Calculations on S6 Sn1 Ti2 in C2/m with rVV10 yield a formation energy of -1.08 eV atom⁻¹.
With r²SCAN, we obtain for As4 Hf1 Ni4 Ti1 Zr1 in Pm a stiffness coefficient c44 of 78.7 GPa, a stiffness coefficient c55 of 62.4 GPa, a stiffness coefficient c66 of 74.7 GPa, a stiffness coefficient c15 of -4.0 GPa, a stiffness coefficient c25 of -4.6 GPa and a stiffness coefficient c35 of -11.0 GPa.
With r2SCAN+rVV10, we obtain for KPrSiS4 in P21 a Bader volume averaged over K sites of 21.5 Å³, a Bader volume averaged over Pr sites of 19.6 Å³, a Bader volume averaged over Si sites of 5.4 Å³ and a Bader volume averaged over S sites of 32.4 Å³.
With r2SCAN+rVV10, we obtain for Cu(001) on Na2O(110) (antifluorite structure) (remark: this method failed a lab check: a work of adhesion's change between two substrates) a work of separation (WoS) of 1.08 J m-2, a work of adhesion (limited to the metal's work of cohesion) of 1.08 J m-2 and a θc of 118 deg.